First-principles data

## sulvanite Cu3NbS4, Nb interstitial, in the growth environment that most promotes this defect
r2SCAN with HSE06 band edges results
formation energy with Fermi level at valence band top (charge -2): 10.36 eV

## Rb4AcPa3O12 (Im-3m)
r²SCAN results
wavelength (dip in reflectance): 600 nm
reflectance (dip in reflectance): 2 %

## FeCrF6 (R-3)
r2SCAN+U and HSE06 results
strongest infrared line: 520 cm-1
strongest infrared line's intensity: 1527 km/mol
total infrared intensity: 3476 km/mol
highest polar longitudinal frequency: 692 cm-1

## Zn5S2Se3 (I-4m2)
r²SCAN results
volume: 21.4 Å³ per atom